Simulation summary

According to r2SCAN meta-GGA, Zr2FeIr2CuAl2 (P-4m2) has a principal EFG component Vzz at the Cu site of -0.42 ×10²¹ V/m², an asymmetry parameter η of the Cu EFG tensor of 0.00, an unsigned quadrupole coupling constant (QCC) of Cu of 2.22 MHz, a highest NQR transition frequency for Cu of 1.11 MHz, a principal EFG component Vzz at the Al site of -0.37 ×10²¹ V/m² and an asymmetry parameter η of the Al EFG tensor of 0.95.
At the r2SCAN meta-GGA level, calcium lanthanum silicide (Ca3La2Si4) (Pnma) shows a principal EFG component Vzz at the La site of 13.2 ×10²¹ V/m², an asymmetry parameter η of the La EFG tensor of 0.11, an unsigned quadrupole coupling constant (QCC) of La of 65.8 MHz and a highest NQR transition frequency for La of 14.1 MHz.
At the r2SCAN+rVV10 level, Cu3In3SiSe8 (P-4) shows a splitting of the top two valence bands of 0.00 eV.
At the GGA-PBEsol level, a neutral Ga-on-Mg antisite in Mg3Ru2Ga3 (P-62m) (24-atom cell) shows a density of states within about 0.4 eV of the Fermi energy of 0.487 states/eV per atom.
According to r2SCAN+rVV10, Be2(BO3)(OH)·H2O (P1) has a root-mean-square displacement of beryllium atoms along a at 298 K of 0.070 Å, a Be rms displacement from equilibrium along b, ⟨u_b²⟩^(1/2), at 298 K of 0.071 Å, an rms thermal displacement of Be atoms parallel to c at 298 K of 0.099 Å, a root-mean-square displacement of hydrogen atoms along a at 298 K of 0.156 Å, a H rms displacement from equilibrium along b, ⟨u_b²⟩^(1/2), at 298 K of 0.155 Å and an rms thermal displacement of H atoms parallel to c at 298 K of 0.146 Å.
According to r2SCAN with HSE06 band edges, a vacant Sc site in strontium scandium gallium oxide (Sr2ScGaO5) (Ima2) (in the growth that favours it most) has a formation energy at the VBM for charge state +3 of 2.35 eV, a formation energy at the VBM for charge state +2 of 2.64 eV, a formation energy at the VBM for charge state +1 of 3.37 eV, a formation energy at the VBM for charge state -1 of 5.73 eV, a formation energy at the VBM for charge state -2 of 7.00 eV and a formation energy at the VBM for charge state -3 of 8.74 eV.
At the r2SCAN meta-GGA level, the (10-10) surface of intermetallic YAg2Zn3 (P6/mmm) (top layer YZn, then Ag and, on the other side, top layer Ag, then 2 Zn) shows an average surface formation energy of 1.18 J m-2 and a mean tensile surface stress τ (in-plane average) of 0.5 N/m.
At the PET-OMat-S (machine-learned potential) level, intermetallic WTaCo8Al2 (P3m1) shows a C44 of 59.15 GPa, a Poisson's ratio (Hill) of 0.318, a vL (polycrystal) of 5.444 km s⁻¹, a transverse acoustic velocity vT in polycrystalline form of 2.812 km s⁻¹ and an elastic Debye temperature θD of 408.1 K.
According to r2SCAN meta-GGA, tungsten copper phosphide (W2CuP3) (C2/m) has a Drude plasma frequency of 2.72 eV, a root-mean-square Fermi velocity of 3.49 ×10⁵ m/s, a product of resistivity and mean free path of 24.3 ×10⁻¹⁶ Ω m², a plasma frequency along the direction where it is lowest of 2.50 eV, a maximum plasma energy ħω_p of 3.10 eV and a resistivity × MFP along the best axis of 18.8 ×10⁻¹⁶ Ω m².
At the r2SCAN meta-GGA level, iron titanium silicide (Fe2TiSi) (Fm-3m) shows a mean static relative permittivity εs of 48.6, an average polar optical phonon energy ħω_po of 55 meV and a mean energy of the phonon modes ⟨Eph⟩ of 37 meV.
At the r2SCAN with HSE06 band edges level, a Si atom occupying a B lattice site in Cu2AlBS4 (I-4) (in the growth that favours it most) shows a formation energy at the VBM for charge state +1 of -0.24 eV, a formation energy at the VBM for charge state 0 of 2.42 eV and a formation energy at the VBM for charge state -1 of 4.55 eV.
At the HSE06 hybrid DFT level, LiRaLaTeO6 (F-43m) shows a computed Eg^dir of 5.16 eV, a computed band gap in the presence of spin-orbit coupling of 5.07 eV and a computed smallest direct gap including spin–orbit coupling (SOC) of 5.09 eV.